Compound; Symmetry; System; Method; Remark; Result
Au2BaF8; I-4; -; r2SCAN; signs depend on the cell's orientation; "electro-optical coefficient r51 0.98 pm/V; electro-optical coefficient r63 0.96 pm/V; electro-optical coefficient r13 0.77 pm/V; electro-optical coefficient r41 0.30 pm/V"
NdDyCr2O8; F222; -; r2SCAN+U; -; "n-type DOS effective mass 5.5 m₀; Nc at 300 K 3.3e+20 per cm³; energy difference from the first conduction band to the next with the same spin 0.16 eV; energy distance to the bottom of the conduction band of opposite spin 0.65 eV; mh 7.4 m₀; hole density-of-states effective mass 8.8 m₀"
Au12InZn3; P4/mmm; -; r2SCAN; -; volume per atom 17.1 Å^3/atom
Sr2PdCu4Sb3; P-4m2; -; r2SCAN; -; "real dielectric function ε1(633 nm) 6.2; absorptive part ε2 of the complex permittivity for 633 nm light 16"
AsGa2InSb2; Imm2; -; TASK; -; directional harmonic mean hole mass ⟨1/mh*⟩⁻¹ 0.084 m₀
PdSiSr; P2_13; -; r2SCAN; -; ħω_ph at 50% of cumulative ρ(77 K) 11 meV
Na3Ba3SbBi2; P-62m; -; HSE06; -; theoretical E_gap 1.14 eV
Y4GaTeSe2; P2/m; Sn substituting for Ga, 1 in 4; r2SCAN; -; density of states within about 0.4 eV of the Fermi energy 0.341 states/eV per atom